| Compound | Space group | System | Functional | Remark | Result | observed |
|---|---|---|---|---|---|---|
| cubic zinc selenide | - | - | PBE0 | of the electrons alone, at long wavelengths | refractive index n 2.45; Δn 0.000 | refractive index 2.4 (mean value) |
| Ti₄Rh₇Ge₆ | Im-3m | - | DFT-r2SCAN | - | Im ε_inter at ħω = 0.5 eV 7.2; Im ε_inter at ħω = 0.75 eV 29; Im ε_inter at ħω = 1 eV 32; Im ε_inter at ħω = 1.25 eV 29; Im ε_inter at ħω = 1.5 eV 39; Im ε_inter at ħω = 2 eV 26 | - |
| Hg₂Ta₂O₇ | Imma | - | DFT-r2SCAN | - | cell volume per atom 13.1 A^3/atom | - |
| M'-LuTaO4 | P2/c | at 300 K | DFT-r2SCAN | - | 50% thermal conductivity accumulation frequency 70 cm⁻¹; 90% thermal conductivity accumulation frequency 353 cm⁻¹ | - |
| Ta6O | C2/m | - | DFT-PBEsol | - | bulk modulus B0 221 GPa | - |
| ordered ZnIn₀.₅Al₁.₅O₄ | R-3m | - | PET-OMat-S (machine-learned potential) | - | Hill-averaged shear modulus GH 82.98 GPa; Young's modulus (Voigt–Reuss–Hill average) 213.3 GPa; elastic stiffness constant C11 287.6 GPa; elastic stiffness constant C12 102.2 GPa; elastic stiffness constant C13 92.22 GPa; elastic stiffness constant C33 344.2 GPa | - |
| lithium orthothioborate | Pnma | CB electrons | HSE06 + spin-orbit coupling | - | max. power factor/τ (T = 300 K) 10 ×10¹⁰ W/(m K² s); max. power factor/τ (T = 600 K) 21 ×10¹⁰ W/(m K² s); max. power factor/τ (T = 900 K) 24 ×10¹⁰ W/(m K² s) | - |
| zinc-blende ZnS | F-43m | - | DFT-r2SCAN | - | ΔEf -0.98 eV/atom | formation enthalpy -205.98 kJ/mol (298 K, more stable of two crystalline forms) |
| Y8Sn5Bi | I-4 | - | DFT-r2SCAN | - | Y 4d PDOS per atom integrated over occupied states 2.0; EF-referenced center of mass of the occupied Y 4d partial DOS -2.19 eV; Sn 5s PDOS per atom integrated over occupied states 1.4; EF-referenced center of mass of the occupied Sn 5s partial DOS -7.56 eV; Sn 5p PDOS per atom integrated over occupied states 3.2; EF-referenced center of mass of the occupied Sn 5p partial DOS -2.13 eV | - |
| HfTaCr | Imma | - | DFT-r2SCAN | - | ⟨V_Bader⟩(Hf) 16.0 Å3; ⟨V_Bader⟩(Ta) 21.2 Å3; ⟨V_Bader⟩(Cr) 16.3 Å3 | - |
| Al(TeO3)F | P21/c | - | r2SCAN shifted to the HSE06 gap | - | long-wavelength refractive index 1.89; ε∞ 3.55; refractive index n (λ = 589 nm) 1.92; long-wavelength Δn 0.113; birefringence value (Δn) at λ = 589 nm 0.124; νd 35 | - |
| SrPt2Zn | R-3m | - | DFT-r2SCAN | - | absorption cross section per unit volume of a small sphere in water from 400 to 700 nm 19 μm²/μm³; absorption cross section per unit volume of a small sphere in water from 700 to 1350 nm 5.5 μm²/μm³ | - |
| Mg2CdZnSe4 | I-42m | Zn vacancy, in the growth that favours it most | r2SCAN+rVV10 with HSE06 band edges | further charges may be stable | defect formation energy of the +3 charge state for EF at the valence band edge 1.67 eV; defect formation energy of the +2 charge state for EF at the valence band edge 1.45 eV; defect formation energy of the 0 charge state for EF at the valence band edge 2.61 eV; defect formation energy of the -1 charge state for EF at the valence band edge 3.13 eV; defect formation energy of the -2 charge state for EF at the valence band edge 4.69 eV | - |
| amorphous La₀.₃₉Hf₀.₃₃Zr₀.₂₈O₀.₈₅N₀.₆₄ | - | - | r2SCAN+rVV10 | a learned potential made the glass | harmonic heat capacity at 500 K 0.351 J/g·K; harmonic heat capacity at 600 K 0.360 J/g·K | - |
| La₁₂Co₅Sb | Immm | - | DFT-r2SCAN | - | calculated fundamental gap including spin–orbit effects 0.00 eV | - |
| Mg₂ZnCu₂O₅ | Imm2 | - | DFT-r2SCAN | - | ΔEf -1.63 eV/atom | - |
| CaSc₃Au₄ | R-3m | - | DFT-r2SCAN | - | Vzz(Ca) -0.37 ×10²¹ V/m²; quadrupole asymmetry parameter for calcium 0.00; magnitude of e²qQ/h at the Ca site 0.364 MHz; highest-frequency Ca NQR line 0.078 MHz | - |
| K4Pu3TiTe8 | R-3m | - | r2SCAN+rVV10 | - | K 3p PDOS per atom integrated over occupied states 6.0; DOS-weighted average of E − E_VBM over occupied K 3p states -14.34 eV; Pu 6d PDOS per atom integrated over occupied states 2.1; Pu 5f PDOS per atom integrated over occupied states 5.4; DOS-weighted average of E − E_VBM over occupied Pu 5f states -0.87 eV; Ti 3d PDOS per atom integrated over occupied states 2.6 | - |
| Bi6Ti3RuO18 | P1 | - | DFT-r2SCAN | - | DOS at the Fermi level (SOC included) 0.16 per eV per atom | - |
| ordered Mg₀.₇₅Cd₀.₂₅Te | P-4m2 | temperature: 600, bands: hse06, carriers: electrons, doping: 19 | r2SCAN's bands fitted to HSE06's (with spin-orbit coupling) | - | HSE06 band gap of the underlying bands, including spin–orbit coupling 2.50 eV | - |
| GdY₇O₁₂ | I2₁2₁2₁ | - | DFT-r2SCAN | - | nearest-neighbour bond length d(Y–O) 2.25 Å; nearest-neighbour bond length d(Gd–O) 2.28 Å | - |
| Ag13Zn3 | Amm2 | - | DFT-r2SCAN | - | D(EF) 0.26 per eV per atom | - |
| SrRhOsO₆ | P312 | - | r2SCAN shifted to the HSE06 gap | - | long-wavelength refractive index 3.10; ε∞ 9.59; refractive index n (λ = 589 nm) 3.22; long-wavelength Δn 1.084; birefringence value (Δn) at λ = 589 nm 1.532; photon energy at which the direct absorption coefficient reaches 1 μm⁻¹ 1.39 eV | - |
| iron iodine boracite | R3c | - | r2SCAN+U | - | bulk modulus B0 150 GPa | - |